cubic Ta6PtAl (Pm-3) / DFT (r2SCAN) / colour CIELAB (L*) 84 / colour CIELAB (a*) -1 / colour CIELAB (b*) 5 / colour CIELAB (C*) 5
monoclinic Zr2Pd2Ga3 (C2/m) / DFT (r2SCAN) / colour CIELAB (L*) 80 / colour CIELAB (a*) 0.00 / colour CIELAB (b*) 4 / colour CIELAB (C*) 5
Y3P2Se (I4/mmm) / DFT (r2SCAN) / colour CIELAB (L*) 59 / colour CIELAB (a*) -2 / colour CIELAB (b*) -5 / colour CIELAB (C*) 5
tetragonal Co5Ni3 (I-4m2) / DFT (r2SCAN) / colour CIELAB (L*) 82 / colour CIELAB (a*) 3 / colour CIELAB (b*) -1 / colour CIELAB (C*) 3
orthorhombic Sc3Pt4Zn4 (Immm) / DFT (r2SCAN) / colour CIELAB (L*) 82 / colour CIELAB (a*) -1 / colour CIELAB (b*) 8 / colour CIELAB (C*) 8
orthorhombic Y4Si7 (Pmm2) / DFT (r2SCAN) / colour CIELAB (L*) 78 / colour CIELAB (a*) 2 / colour CIELAB (b*) 1 / colour CIELAB (C*) 3
cubic La3AlO (Pm-3m) / r²SCAN+rVV10 / colour CIELAB (L*) 83 / colour CIELAB (a*) 4
rhombohedral LaY2Pt9 (R-3m) / DFT (r2SCAN) / colour CIELAB (L*) 83 / colour CIELAB (a*) -1 / colour CIELAB (b*) 3 / colour CIELAB (C*) 3
tetragonal NbFeRh6 (P4/mmm) / DFT (r2SCAN) / colour CIELAB (L*) 86 / colour CIELAB (a*) 1 / colour CIELAB (b*) -1 / colour CIELAB (C*) 1
tetragonal Sc5Co4Pt (P4/mmm) / DFT (r2SCAN) / colour CIELAB (L*) 73 / colour CIELAB (a*) 1 / colour CIELAB (b*) -5 / colour CIELAB (C*) 5
rhombohedral Y2Pd3Au3 (R32) / DFT (r2SCAN) / colour CIELAB (L*) 76 / colour CIELAB (a*) -1 / colour CIELAB (b*) 5 / colour CIELAB (C*) 5
hexagonal Ti5ZnSb3 (P6_3/mcm) / DFT (r2SCAN) / colour CIELAB (L*) 74 / colour CIELAB (a*) -1 / colour CIELAB (b*) 8 / colour CIELAB (C*) 8
tetragonal EuIr2Si2 (I4/mmm) / DFT (r2SCAN) / colour CIELAB (L*) 72 / colour CIELAB (a*) 1 / colour CIELAB (b*) 6 / colour CIELAB (C*) 6
cubic UNi4In (F-43m) / DFT (r2SCAN) / colour CIELAB (L*) 77 / colour CIELAB (a*) -1 / colour CIELAB (b*) -1 / colour CIELAB (C*) 2
YbNiGa4 (Cmcm) / DFT (r2SCAN) / colour CIELAB (L*) 83 / colour CIELAB (a*) 0.00 / colour CIELAB (b*) 1 / colour CIELAB (C*) 1
Ba3Ag2Ga2 (C2/m) / DFT (r2SCAN) / colour CIELAB (L*) 74 / colour CIELAB (a*) 2 / colour CIELAB (b*) 8 / colour CIELAB (C*) 8